According to DD-RSH-CAM, Al on the Si site in CaAl2SiO6 in Cc (remark: further charges may be stable) has an E(0/-) - E_VBM of 2.43 eV and an E_CBM - E(0/-) of 6.28 eV.
At the HSE06 level, V5WN6 (vanadium tungsten nitride) in P-62m shows a density of states within about 0.4 eV of the Fermi energy of 0.134 states/eV per atom.
According to r2SCAN+U+rVV10, KTl2MnCl6 in P-1 has a conduction-band effective mass of 8.10 m_0.
At the r2SCAN level, ScFeAs2 (scandium iron arsenide) in P3m1 shows a net magnetic moment μ of 0.0 μB per atom.
According to r2SCAN+rVV10, TlMgPO4·6H2O in Pmn21 has an average Bader volume per Tl atom of 32.8 Å3, an average Bader volume per Mg atom of 4.6 Å3, an average Bader volume per H atom of 1.5 Å3, an average Bader volume per P atom of 2.8 Å3 and an average Bader volume per O atom of 17.0 Å3.
According to r2SCAN, KAg2F6 (potassium silver fluoride) in P4/mmm has a dNN(Ag–F) of 2.05 angstrom and a dNN(K–F) of 2.86 angstrom.
At the HSE06 level, KLuSiS4 in P21 shows a theoretical Eg of 4.0 eV.
According to r2SCAN, MgZn2As2 in P-3m1 has a highest infrared-active longitudinal optical mode frequency of 273 cm-1.
According to r2SCAN with HSE06 band edges, W substituting for Nb in Ba6SnNb4O18 (barium tin niobium oxide) in R-3m (6c site (0, 0, 0.45)) (remark: further charges may be stable) has an E(+/0) - E_VBM of 3.93 eV.
At the r2SCAN shifted to the HSE06 gap level, TlSeO3 in P21/c shows a long-wavelength index of refraction of 2.09, an ε∞ of 4.36, a refractive index at 589 nm of 2.19, a Δn (long-wavelength limit) of 0.130, a birefringence value (Δn) at λ = 589 nm of 0.126 and a νd of 13.
At the HSE06 level, LaRu2Si2N in I4/mmm shows a lowest ω_opt(Γ) (< 0 if imaginary) of 53.70 cm-1.
At the r2SCAN+rVV10 level, the (031) face of Bi2As (bismuth arsenide) in Imma shows a surface energy σ of 0.3 J/m2.
According to r2SCAN, olivine lithium manganese(II) phosphate has an E_form of -2.4 eV per atom.
At the r2SCAN level, LaCu8Al4 in I4/mmm shows a La 5d electron count per atom (filled states) of 2.6, a mean energy of the filled lanthanum 5d states measured from the Fermi level of -2.39 eV, a La 4f electron count per atom (filled states) of 0.2, a mean energy of the filled lanthanum 4f states measured from the Fermi level of -2.32 eV, a Cu 3d electron count per atom (filled states) of 9.7 and a mean energy of the filled copper 3d states measured from the Fermi level of -3.25 eV.
According to HSE06, AuGaS2 in I-42d has an E_form of -0.4 eV per atom.
According to r2SCAN+rVV10, ordered BaTe0.25Se0.25S0.5 in P2/m (600 K) has a third-order force as a percentage of the second-order force for classical thermal displacements of 27, a four-phonon percentage of the total scattering rate of heat-carrying phonons of 14 and a tunnelling contribution as a percentage of thermal conductivity of 10.